Simulation summary

When EuGe2-type calcium disilicide in P-3m1 is calculated with SevenNet-0 (machine-learned potential), the volume of the unit cell (3 atoms) is 65.17 Å³.
We ran GGA-PBE on B2 MnAu in Pm-3m and found that its volume of the unit cell (2 atoms) is 32.71 Å³ and its volume per atom is 16.35 Å³.
We ran r2SCAN+U on Na2Ca6Mn8H3Si15BO45 in P1 and found that its volume of the unit cell (Z = 1) is 919.2 Å³.
When Sc4AlAs3Se3 in Pmm2 is calculated with r²SCAN, the volume of the unit cell is 314.3 Å³ and the number of formula units Z is 1.